{"formula": "CuLaBaS3", "sg": "Pnma", "xc": "r2SCAN meta-GGA", "cell volume per atom [Å3/atom]": 24}
{"formula": "MgGeTeO6", "sg": "P-31c", "xc": "r2SCAN meta-GGA", "cell volume per atom [Å3/atom]": 11}
{"formula": "Ti3SbO2", "sg": "P-3m1", "case": "at 6 GPa", "xc": "DFT (PBEsol)", "cell volume per atom [Å3/atom]": 12}
{"formula": "Cu2Pd3Si", "sg": "Cmmm", "xc": "r2SCAN meta-GGA", "cell volume per atom [Å3/atom]": 13}
{"formula": "SnSrS2F", "sg": "P4/nmm", "xc": "r2SCAN meta-GGA", "cell volume per atom [Å3/atom]": 21}
{"formula": "Au3NaCs3", "sg": "C2/m", "xc": "r2SCAN meta-GGA", "cell volume per atom [Å3/atom]": 38}
{"formula": "Ga2Lu2La", "sg": "I4/mmm", "xc": "r2SCAN meta-GGA", "cell volume per atom [Å3/atom]": 26}
{"formula": "CuYSTe", "sg": "R-3m", "xc": "HSE12", "cell volume per atom [Å3/atom]": 24}
{"formula": "LaZrCo2SiGe", "sg": "P2/m", "case": "1 + 1 superlattice", "xc": "r2SCAN meta-GGA", "cell volume per atom [Å3/atom]": 18}
{"formula": "pyrochlore Sn2Tm2O7", "xc": "r2SCAN meta-GGA", "cell volume per atom [Å3/atom]": 12}
{"formula": "YbBaPBr", "sg": "R3m", "xc": "r²SCAN+rVV10", "cell volume per atom [Å3/atom]": 30}
{"formula": "Al3Mn4V2", "sg": "I4/mmm", "xc": "r2SCAN meta-GGA", "cell volume per atom [Å3/atom]": 14}